DFT results

IrNi2Ge4 [No. 166]
functional: GAM
conventional cell volume (hexagonal axes, Z = 3): 327.2 Å³

AlGeTe2 [R-3m]
functional: vdW-DF
cell volume (hexagonal axes, Z = 3): 344.3 Å³
volume per atom: 28.69 Å³

ZrMnPt [No. 129]
functional: DFT-r2SCAN
remark: not the ground state
conventional cell volume (Z = 2): 107.1 Å³

HfSnS2Se2 [Cm]
functional: r2SCAN+D3(BJ)
unit-cell volume: 294.7 Å³
number of atoms in the cell: 12

LiAgCl2 [No. 122]
functional: SevenNet-l3i5+D3(BJ) (machine-learned potential)
unit cell volume: 358.9 Å³
number of atoms in the cell: 16

KBaHgBi [No. 216]
functional: DFT-PBEsol
conventional cell volume (16 atoms): 564.6 Å³

Pb2SeS3 [No. 26]
functional: DFT-r2SCAN
unit cell volume: 296.0 Å³
number of formula units Z: 2

ordered Ta0.5Nb0.5C [No. 123]
functional: TPSS
unit cell volume (4 atoms): 44.88 Å³

BaSrFeBiO6 [No. 216]
functional: MACE-MPA-0 (machine-learned potential)
remark: not the ground state
conventional cell volume (40 atoms): 572.9 Å³

RbMoCl6 [No. 166]
functional: DFT-PBEsol
unit cell volume (hexagonal axes): 651.9 Å³
number of atoms in the cell: 24

ScPb2NbO6 [No. 25]
functional: MACE-MPA-0 (machine-learned potential)
unit-cell volume: 144.9 Å³
number of formula units Z: 1
volume per atom: 14.49 Å³

CrTi15N8 [No. 44]
functional: DFT-r2SCAN
volume of the conventional unit cell: 583.2 Å³
number of formula units Z: 2

Mo6AgNi [No. 200]
functional: DFT-r2SCAN
volume of the unit cell: 120.8 Å³
number of formula units Z: 1
volume per atom: 15.10 Å³

Zr6FeBi2 [No. 189]
functional: r2SCAN-L
unit-cell volume: 199.3 Å³
number of formula units Z: 1

RaBa(O2)2 [No. 129]
functional: r2SCAN+rVV10
volume of the conventional unit cell (12 atoms): 205.7 Å³
volume per atom: 17.14 Å³

C10H15ClN4O4 [No. 4]
functional: r2SCAN+rVV10
unit cell volume (68 atoms): 590.2 Å³

CdI2-type TiTe2
functional: DFT-r2SCAN
conventional cell volume (3 atoms): 86.49 Å³

SnGe3SSe3 [No. 6]
functional: DFT (LDA)
unit cell volume: 180.1 Å³
number of formula units Z: 1

epsilon-TiH2 [No. 139]
functional: DFT-r2SCAN
conventional cell volume (6 atoms): 42.71 Å³

Li3Y3MnS8 [No. 166]
functional: DFT-r2SCAN
unit cell volume (hexagonal axes): 930.2 Å³
number of atoms in the cell: 45

Ca5Cd [C2/m]
functional: DFT-r2SCAN
unit cell volume: 456.7 Å³
number of atoms in the cell: 12

Ac3MgIr [Cmcm]
functional: r2SCAN+rVV10
conventional cell volume: 740.6 Å³
number of atoms in the cell: 20
volume per atom: 37.03 Å³

HgPbSe2 [No. 156]
functional: DFT-PBEsol
unit cell volume: 133.5 Å³
number of atoms in the cell: 4

B11 ZrAg
functional: DFT-r2SCAN
unit cell volume: 80.01 Å³
number of formula units Z: 2